First-principles data

LiPbTiH6 (lithium lead titanium hydride) (I-4m2) by PBE => volume of the conventional unit cell (Z = 2) 209.1 Å³, volume per atom 11.61 Å³
YScTl2Te4 (yttrium scandium thallium telluride) (P2/m) by PBEsol => volume of the conventional unit cell (Z = 1) 252.4 Å³
high quartz (silicon(IV) oxide) by PBEsol => volume of the conventional unit cell 126.2 Å³, number of atoms in the cell 9
Ag1 S1 Se1 Y1 (Cmm2) by PBEsol => volume of the conventional unit cell 354.7 Å³, number of formula units Z 4
KSbS2 (C2/c) by r²SCAN+rVV10 => volume of the conventional unit cell 848.3 Å³, number of formula units Z 8, volume per atom 26.51 Å³
CsPdBr3 (cesium palladium bromide) (Pm-3m) by r2SCAN => volume of the conventional unit cell 146.6 Å³, number of formula units Z 1
V-Cr-W compound V3Cr2W7 (Immm) by PBEsol => volume of the conventional unit cell 341.1 Å³, number of formula units Z 2
Ag3AuSn4Sb4 (silver gold tin antimonide) (P-43m) by HSE06 => volume of the conventional unit cell (Z = 1) 317.2 Å³
SrYCuS3 (strontium yttrium copper sulfide) (Cmcm) by r2SCAN => volume of the conventional unit cell (24 atoms) 523.0 Å³
CsCl-type ZnAg by SevenNet-l3i5 (machine-learned potential) => volume of the conventional unit cell (2 atoms) 32.54 Å³
B2 caesium chloride by r²SCAN-L => volume of the conventional unit cell 69.82 Å³, number of formula units Z 1
ordered Sb2Se0.75S2.25 (P-1) by r²SCAN+rVV10 => volume of the conventional unit cell 1015 Å³, number of atoms in the cell 40, volume per atom 25.37 Å³